HSE06 run on cubic intermetallic TiAgNiGa (F-43m) finished: computed band gap = 0.00 eV
HSE06 run on rhombohedral intermetallic Au₂PdSn (R3m) finished: computed band gap = 0.00 eV
r2SCAN run on tetragonal gallium phosphide (GaP) (P4₂/mnm), at T = 600 K finished: frequency below which heat is carried in 100 nm grains (50%) = 86 cm-1, frequency below which heat is carried in 100 nm grains (90%) = 153 cm-1
r2SCAN+U run on Ba2LaFe3O9 (P-3m1) finished: mean Bader basin volume (Ba) = 19.9 Å³, mean Bader basin volume (La) = 17.7 Å³, mean Bader basin volume (Fe) = 7.0 Å³, mean Bader basin volume (O) = 11.7 Å³
LAK run on monoclinic tungsten chloride (WCl₄) (C2/m) finished: spin moment of W = 0.60 μB
r2SCAN+rVV10 run on orthorhombic AgHgSBr (Pmma) finished: electrons per atom (filled shells, Br 4p) = 5.7, band centre from the valence band top (filled shells, Br 4p) = -1.98 eV
r2SCAN run on tetragonal intermetallic TaNb₁₄Ga (P4/mmm) finished: electrons per atom (filled shells, Ga 4p) = 2.4, band centre from the Fermi level (filled shells, Ga 4p) = -2.66 eV
MACE-MPA-0 (machine-learned potential) run on tetragonal intermetallic Mg₂ScCu₃ (P4/mmm), at the lattice parameters of Mg₂ScPd₃ finished: lowest optical phonon at the zone centre (negative if imaginary) = 84.05 cm⁻¹
r2SCAN+rVV10 run on rhombohedral indium zirconium iodide (In₂ZrI₆) (R-3) finished: hole mass (in the ab plane) = 0.59 m_e, hole mass (along c) = 11 m_e
r2SCAN+U run on MgCrV(PO4)2F2 (P-1) finished: mean Bader basin volume (Mg) = 4.6 Å³, mean Bader basin volume (Cr) = 7.8 Å³, mean Bader basin volume (V) = 8.1 Å³, mean Bader basin volume (P) = 2.8 Å³, mean Bader basin volume (O) = 15.3 Å³, mean Bader basin volume (F) = 13.0 Å³
r2SCAN run on orthorhombic intermetallic Cr₃Au₅ (Cmmm), +3% (001) biaxial strain, out-of-plane dimension fixed (remark: not the ground state) finished: net moment = 1.63 μB per atom
r2SCAN with HSE06 band edges run on cubic barium gallium niobium oxide (Ba₂GaNbO₆) (Fm-3m), H interstitial finished: emission width at 300 K (hole capture at charge 0) = 0.65 eV
r2SCAN shifted to the HSE06 gap run on cubic sodium iridium cadmium hydride (NaIrCdH₆) (F-43m) finished: refractive index at long wavelengths = 2.13, electronic permittivity = 4.53, refractive index at 589 nm = 2.18, Abbe number = 29, onset of direct absorption at 1 per μm = 5.41 eV, computed onset above band gap = 0.80 eV
PBEsol run on monoclinic KCP (Cc) finished: volume = 30.6 Å³ per atom
PBEsol run on orthorhombic intermetallic Ti₅Mg₃ (Cmmm) finished: volume = 18.0 Å³ per atom
r2SCAN with HSE06 band edges run on monoclinic CuSi₂P₃ (Cc), antisite P on the Si sublattice, lattice site 4a (0.48 0.08 0.5), growth environment most favourable for its incorporation finished: formation energy with Fermi level in mid gap = 0.93 eV